AsAlNSb (R3m, rhombohedral)
functional: PBEsol
formation energy: 0.37 eV per atom

WMgLaNaO6 (R3, rhombohedral)
functional: r2SCAN
formation energy: -2.88 eV per atom

Zn2AuRb (R-3m, rhombohedral)
functional: LDA
formation energy: -0.18 eV per atom

Tl2Pt (I4/mcm, tetragonal)
functional: r2SCAN
formation energy: -0.11 eV per atom

GaAlN2 (P3m1)
functional: PET-MAD-S 1.6 (machine-learned potential)
formation energy: -1.16 eV per atom

Ir2B (P63/mmc, hexagonal)
functional: r2SCAN
formation energy: -0.15 eV per atom

HgCs4P2 (R-3m, rhombohedral)
functional: r2SCAN
formation energy: -0.49 eV per atom

Hg5Mg4Ba (P4/mmm, tetragonal)
functional: r2SCAN+rVV10
formation energy: -0.31 eV per atom

Ca2Bi (I4/mmm)
functional: PBE
remark: doubtful: it includes the strain energy of another functional's geometry
formation energy: -0.77 eV per atom

TiH2 (P42/mnm)
functional: PET-OMat-S (machine-learned potential)
remark: doubtful: it relaxed to a cell whose proportions differ from the given one's by over 8%
formation energy: -0.28 eV per atom
experiment: TiH2 (phase not stated): formation enthalpy -144.35 kJ/mol (298 K, extrapolated from earlier experimental results)

CsCl-type GdAg (Pm-3m)
functional: PBE
formation energy: -0.32 eV per atom

BiLi2Na (Fm-3m, cubic)
functional: r2SCAN
formation energy: -0.60 eV per atom

MgVO3 (Cmcm)
functional: r2SCAN+U
formation energy: -2.75 eV per atom

TaSiCl8 (P-1, triclinic)
functional: r2SCAN+rVV10
formation energy: -1.55 eV per atom

Fe2Co2Na3O8 (P2/m, monoclinic)
functional: r2SCAN+U
formation energy: -1.54 eV per atom

SbICl2 (Immm, orthorhombic)
functional: optB88-vdW
formation energy: -0.72 eV per atom

ordered SrSe0.75S0.25 (R-3m, rhombohedral)
functional: r2SCAN+rVV10
formation energy: -2.41 eV per atom

ReMgSc2 (Fm-3m, cubic)
functional: r2SCAN
formation energy: -0.01 eV per atom

AlAgRuTi (I-4m2, tetragonal)
functional: PET-OMat-S (machine-learned potential)
formation energy: -0.28 eV per atom

CaSO4 (I222)
functional: r2SCAN
formation energy: -2.37 eV per atom
experiment: CaSO4 (anhydrite, Cmcm): formation enthalpy -342.4 kcal/mol, or -2.475 eV/atom (298 K)

Cu5LaPO (I4/mmm, tetragonal)
functional: r2SCAN+rVV10
formation energy: -1.00 eV per atom

CsOH·3H2O (Cm)
functional: r2SCAN+rVV10
formation energy: -1.21 eV per atom

MnRe (Fd-3m, cubic)
functional: r2SCAN
formation energy: -0.03 eV per atom

Co5B3O9F (Cm, monoclinic)
functional: PBE+U
formation energy: -2.01 eV per atom